Tc8Co in I4/mmm by DFT (r2SCAN) => calculated energy gap 0.0 eV
ordered Hf0.5Zr0.5Ta2 in F-43m by BEEF-vdW => calculated energy gap 0.0 eV
AgRuCl4 in P-1 by hybrid DFT (HSE06) => calculated energy gap 1.5 eV
RbTl2NbSe4 in I-42m, external pressure of 1 GPa by hybrid DFT (HSE06) => calculated energy gap 2.6 eV